Simulation summary

[PBEsol] PtNiGe2 (Pmc2_1, #26): unit-cell volume = 118.6 Å³, number of atoms in the cell = 8
[optB86b-vdW] SnP2Se6 (R3, #146): unit cell volume (hexagonal axes) = 695.2 Å³, number of atoms in the cell = 27, volume per atom = 25.75 Å³
[LDA] TiPtSi (F-43m, #216): volume of the conventional unit cell = 195.4 Å³, number of atoms in the cell = 12
[LDA] Ca4Te3Se (Pm-3m): unit-cell volume = 229.4 Å³, number of formula units Z = 1
[PBE] ordered Mg0.2Zn0.8O (R3m, #160): unit-cell volume (hexagonal axes, 30 atoms) = 370.2 Å³
[HSE06] indium gallium zinc oxide (P2/m, #10): volume of the unit cell = 163.4 Å³, number of atoms in the cell = 14
[PBEsol] Au2ClI (R-3m, #166): unit cell volume (hexagonal axes) = 276.4 Å³, number of formula units Z = 3
[r²SCAN+rVV10] Y4C4I3 (C2/m): volume of the conventional unit cell = 500.1 Å³, number of atoms in the cell = 22, volume per atom = 22.73 Å³
[HSE06] CsLiS (R-3m, #166): cell volume (hexagonal axes, 18 atoms) = 581.8 Å³
[r2SCAN] KSr2BiTi4O12 (Pmm2, #25): volume of the conventional unit cell = 246.2 Å³, number of atoms in the cell = 20, volume per atom = 12.31 Å³
[PBEsol] In4Sn4Bi3Sb (P-43m, #215): cell volume (Z = 1) = 387.1 Å³
[r2SCAN] SrCa6Ir (C2/c, #15): volume of the unit cell (32 atoms) = 1299 Å³
[r²SCAN+rVV10] Li2Tl3NpSe6 (C2/m, #12): volume of the conventional unit cell = 605.3 Å³, number of formula units Z = 2, volume per atom = 25.22 Å³
[PET-MAD-S 1.6 (machine-learned potential)] TiV3 (P4/nmm, #129): unit-cell volume = 115.4 Å³, number of formula units Z = 2
[PBE] TiWN2 (P-6m2, #187): volume of the conventional unit cell (Z = 1) = 40.06 Å³
[r2SCAN] Na2HgSnSe2S2 (C2, #5): cell volume (16 atoms) = 459.9 Å³, volume per atom = 28.74 Å³
[r2SCAN] Sc2Ni3Ga (P63/mmc): cell volume = 169.7 Å³, number of atoms in the cell = 12, volume per atom = 14.14 Å³
[PET-OMat-S (machine-learned potential)] Pt2NiIn4 (R-3m, #166): unit cell volume (hexagonal axes, 21 atoms) = 441.4 Å³
[r2SCAN] NaSn (P4/mmm): conventional cell volume = 50.78 Å³, number of formula units Z = 1
[revTPSS] rutile-type nickel fluoride: unit-cell volume = 67.20 Å³, number of formula units Z = 2
[AM05] MgGa2SiSb4 (I-42m, #121): unit cell volume (Z = 2) = 472.4 Å³
[r²SCAN+SOC] Ta2ZnC (R-3m): cell volume V (hexagonal axes) = 170.2 Å³, number of atoms in the cell = 12
[PBE] MnZnO2 (I4_1/amd, #141): unit cell volume (Z = 4) = 172.1 Å³
[r2SCAN] Sr4Bi2O (I4mm, #107): volume of the conventional unit cell = 445.0 Å³, number of formula units Z = 2